Computed values

1. Li2Fe(PO4)2 (P-1): r²SCAN+U magnetic moment 0.00 μB per formula unit
2. ErRhSi (Pnma): r2SCAN meta-GGA (remark: 4f moments left out) magnetic moment 0.00 μB per formula unit
3. MnGa2S2Se2 (P1): LC-ωPBE (remark: other calculations of this phase find no net moment) total magnetic moment 5.00 μB per formula unit
4. Ag2FeVS4 (Amm2): vdW-DF-C09 (remark: not the ground state) net moment per formula unit 0.89 μB
5. Mn4RhPt (F-43m): SCAN (remark: not the ground state) total spin moment 6.19 μB per formula unit
6. NaSiP3 (P-42_1m): HSE06 hybrid DFT net magnetic moment per formula unit 0.00 μB
7. SrNiReO6 (C2): r²SCAN+U net moment 1.00 μB/formula unit
8. BaLuCuFeO5 (P4mm): sX-LDA (remark: not the ground state; doubtful: the run may have ended in a false, metastable or unconverged electronic or spin state) magnetic moment 5.0 μB/formula unit
9. Lu5Fe2In4 (Pbam): DFT (PBE) (remark: another spin order may be lower) magnetic moment per formula unit 2.4 μB
10. CsNaGeF6 (F-43m): r2SCAN meta-GGA magnetic moment 0.00 μB/formula unit
11. CsBa2W2ReO12 (C2/c): r2SCAN meta-GGA total magnetic moment 0.00 μB/formula unit
12. TlTaF6 (P312): r2SCAN meta-GGA magnetic moment per formula unit 0.00 μB
13. Na2SiN2 (Pbcn): r2SCAN meta-GGA magnetic moment 0.00 μB per formula unit
14. Ti3GeO (Cmcm): r2SCAN meta-GGA net magnetic moment per formula unit 0.00 μB
15. Li2MnCl4 (I4/mmm): r²SCAN+U+rVV10 magnetic moment per formula unit 0.00 μB
16. NaTi2Ni3Bi3 (Imm2): r2SCAN meta-GGA magnetic moment 0.00 μB per formula unit
17. Ti6CoZn (I4/mmm): r2SCAN meta-GGA (remark: other calculations of this phase find no net moment) total spin moment 1.08 μB per formula unit
18. AlMo2N5 (P63/mmc): r2SCAN meta-GGA magnetic moment 0.00 μB per formula unit
19. Na5Fe4O9 (P-3m1): r²SCAN+U (remark: the magnetic order is undecided) magnetic moment 10.86 μB/formula unit
20. CsCuBe2F8 (R-3): r2SCAN meta-GGA magnetic moment 2.00 μB/formula unit
21. NaCo(CO3)2 (R-3c): r2SCAN meta-GGA total spin moment 0.00 μB per formula unit
22. LiAl(CO3)2 (R-3): r²SCAN+U magnetic moment 0.00 μB/formula unit
23. In13P11S3 (Cc): r²SCAN+rVV10 magnetic moment 0.00 μB/formula unit
24. HfMn2C2 (P-3m1): r2SCAN meta-GGA net magnetic moment per formula unit 0.00 μB